r2SCAN run on Ta9O21(AsO4) [I-4] finished: field gradient Vzz (As) = 5.10 ×10²¹ V/m², field gradient's asymmetry (As) = 0.00, quadrupole coupling size (As) = 38.4 MHz, highest NQR line (As) = 19.2 MHz
r2SCAN run on Sr2PdIn2Sn4 [I4/mmm] (remark: metallic, and in good metals electrons carry most of the heat) finished: bulk over shear modulus = 4.21, longitudinal sound speed = 3.19 km/s, transverse sound speed = 1.35 km/s, mean sound speed = 1.53 km/s, Debye temperature = 151 K, minimum lattice thermal conductivity = 0.36 W/(m K)